According to r²SCAN, hexagonal Ce₃AlVS₇ (No. 173) (at 600 K) has a median mean free path Λ of thermal energy carriers of 15 nm, a median group velocity of heat-carrying phonons of 2.2 km/s and a median lifetime of heat-carrying phonons of 5.9 ps.

According to r2SCAN+rVV10, monoclinic Ac₅U₂S₁₂ (No. 12) has a ΔEf of -2.25 eV/atom.

At the r²SCAN level, monoclinic NaNbO₂F₂ (No. 14) (at 300 K) shows a cubic-to-harmonic force ratio in percent at classical thermal displacements of 17, a four-phonon percentage of the total scattering rate of heat-carrying phonons of 14 and a tunnelling contribution as a percentage of thermal conductivity of 26.

According to r²SCAN, orthorhombic YMnSe₃ (No. 62) has a net magnetization of 0.80 μB/atom.